Crystal, Space group, Functional, Result
K2PuCl6, P-3m1, HISS, unit cell volume 270.6 Å³; number of atoms in the cell 9
Co3Cu3Sn2, R-3m, DFT (PBEsol), unit cell volume (hexagonal axes) 314.7 Å³; number of formula units Z 3
CdGa₄As₄S, Cm, r2SCAN+rVV10, unit cell volume (Z = 2) 459.0 Å³
MnP-type chromium monophosphide, Pnma, DFT-LDA, unit cell volume 92.00 Å³; number of atoms in the cell 8; volume per atom 11.50 Å³
Cd₅S₄Te, I4/m, DFT (PBEsol), unit cell volume 421.4 Å³; number of formula units Z 2
MgScCl4, P2/m, r2SCAN+rVV10, unit cell volume (12 atoms) 271.7 Å³
FeAu₇, Im3̄m, r2SCAN meta-GGA, unit cell volume 273.6 Å³; number of atoms in the cell 16
SrAs3, C2/m, r2SCAN+rVV10, unit cell volume (16 atoms) 425.1 Å³; volume per atom 26.57 Å³
Tl₃Cu₂PaS₆, C2/m, r2SCAN+rVV10, unit cell volume (Z = 2) 567.4 Å³; volume per atom 23.64 Å³
SnGe, Imm2, DFT (PBE), unit cell volume 357.9 Å³; number of formula units Z 6; volume per atom 29.82 Å³
Nb₅Mn, Cmmm, HSE06 hybrid DFT, unit cell volume (Z = 2) 199.8 Å³
HgCd₄Se₅, P3m1, r2SCAN+rVV10, unit cell volume 570.6 Å³; number of formula units Z 2
Ca₂BiGaO₆, R3, r2SCAN meta-GGA, "unit cell volume (hexagonal axes, 30 atoms) 372.3 Å³"
CaAuSb, P6₃mc, r2SCAN+rVV10, unit cell volume (Z = 2) 146.3 Å³
magnesium silicide (Mg₂Si), Fm3̄m, r2SCAN meta-GGA, unit cell volume 253.4 Å³; number of formula units Z 4; volume per atom 21.11 Å³
Cr₃SnC₆SbTe₂, P3m1, r2SCAN meta-GGA, unit cell volume (13 atoms) 246.1 Å³
TaWS4, Cm, optB88-vdW, unit cell volume (12 atoms) 225.8 Å³; volume per atom 18.82 Å³
TbFe2RhGe2, Cmmm, DFT (PBE), unit cell volume 189.0 Å³; number of atoms in the cell 12; volume per atom 15.75 Å³
platinum digermanide (PtGe₂), Pnnm, r2SCAN-L, unit cell volume 108.7 Å³; number of atoms in the cell 6
Mg6FeS6O2, I4/mmm, TM, unit cell volume (Z = 2) 487.3 Å³; volume per atom 16.24 Å³
hcp zinc, P6₃/mmc, SevenNet-0 (machine-learned potential), unit cell volume 30.95 Å³; number of atoms in the cell 2
Li3GaAlInO6, Cm, DFT (PBEsol), unit cell volume 224.1 Å³; number of atoms in the cell 24
Ag₃NO₃Se, R3c, r2SCAN meta-GGA, unit cell volume (hexagonal axes) 716.0 Å³; number of formula units Z 6
rutile (titania), -, MACE-MPA-0 (machine-learned potential), unit cell volume (Z = 2) 64.08 Å³